## HgCs$_{2}$P$_{2}$S$_{6}$ (R$\bar{3}$m)
r2SCAN+rVV10 results
formation energy relative to the convex hull: 94 meV/atom
E$_{coh}$: 3.21 eV per atom
density of states at the Fermi energy: 0.10 per eV per atom
unenhanced Sommerfeld coefficient γ: 2.6 mJ/(mol K²)
crystal density: 4.12 g/cm³
E$_{form}$ (SOC): -0.677 eV per atom

## AlAuMg$_{2}$ (P6$_{3}$/mmc)
r2SCAN results
formation energy relative to the convex hull: 8 meV/atom
E$_{coh}$: 3.02 eV per atom
density of states at the Fermi energy: 0.24 per eV per atom
unenhanced Sommerfeld coefficient γ: 2.24 mJ/(mol K²)
crystal density: 6.10 g/cm³
E$_{form}$ (SOC): -0.435 eV per atom

## Hg$_{3}$PF$_{6}$ (P$\bar{3}$1m)
r2SCAN results
formation energy relative to the convex hull: 15 meV/atom
E$_{coh}$: 3.00 eV per atom
density of states at the Fermi energy: 0.09 per eV per atom
unenhanced Sommerfeld coefficient γ: 2.0 mJ/(mol K²)
crystal density: 7.68 g/cm³
E$_{form}$ (SOC): -1.997 eV per atom

## SnBa$_{2}$Sb$_{2}$ (Immm)
r2SCAN+rVV10 results
formation energy relative to the convex hull: 36 meV/atom
E$_{coh}$: 3.66 eV per atom
density of states at the Fermi energy: 0.40 per eV per atom
unenhanced Sommerfeld coefficient γ: 4.70 mJ/(mol K²)
crystal density: 5.93 g/cm³
E$_{form}$ (SOC): -0.965 eV per atom